DFT results

Fr₂CuScCl₆ (Fm3̄m, #225) by r²SCAN+rVV10 → zz component of the Fr electric-field-gradient tensor in its principal axis system 0.00 ×10²¹ V/m², zz component of the Cu electric-field-gradient tensor in its principal axis system 0.00 ×10²¹ V/m², zz component of the Sc electric-field-gradient tensor in its principal axis system 0.00 ×10²¹ V/m², zz component of the Cl electric-field-gradient tensor in its principal axis system 9.09 ×10²¹ V/m², Cl-site field-gradient asymmetry parameter 0.00, Cl quadrupolar coupling magnitude 18.0 MHz
Cr3Si (Pm-3n), -3.6% biaxial strain in the (110) plane by r²SCAN (remark: without LO-TO splitting) → highest phonon wavenumber at q = 0 (without LO–TO splitting) 492 1/cm
InAl₄Te₇ (Pmn2₁, #31) by r²SCAN+rVV10 → shear modulus 12.4 GPa, elastic modulus (E) 30.7 GPa, Poisson's ratio 0.24, volumetric mass density 4.54 g cm⁻³, bulk modulus −V(∂P/∂V) 19.6 GPa, universal elastic anisotropy index 0.97
Cs₂Ce₂SnS₆ (C2/m, #12) by r²SCAN+rVV10 → mean Cs Bader volume 38.1 Å^3, mean Ce Bader volume 18.8 Å^3, mean Sn Bader volume 22.3 Å^3, mean S Bader volume 33.3 Å^3